AgCu2PSe4 in I-42m; r2SCAN, harmonic; ω_upper/ω_lower of the lowest phonon gap (r2SCAN, 1 if none) 1.72; r2SCAN zero-point vibrational energy 28.5 meV per atom; vibrational entropy S_vib at 298 K (r2SCAN) 310.4 J/(mol K)
Hf2MoSi2 in P4/mbm; r2SCAN, harmonic; ω_upper/ω_lower of the lowest phonon gap (r2SCAN, 1 if none) 1.14; r2SCAN zero-point vibrational energy 43.3 meV per atom; vibrational entropy S_vib at 298 K (r2SCAN) 136.5 J/(mol K)
MgO5Sn2 in C2/c, no. 15; r2SCAN, harmonic; ω_upper/ω_lower of the lowest phonon gap (r2SCAN, 1 if none) 1; r2SCAN zero-point vibrational energy 70.4 meV per atom; vibrational entropy S_vib at 298 K (r2SCAN) 139.2 J/(mol K)
BBe2LiO4 in I-42m, no. 121; r2SCAN, harmonic; ω_upper/ω_lower of the lowest phonon gap (r2SCAN, 1 if none) 1; r2SCAN zero-point vibrational energy 117.2 meV per atom; vibrational entropy S_vib at 298 K (r2SCAN) 57.6 J/(mol K)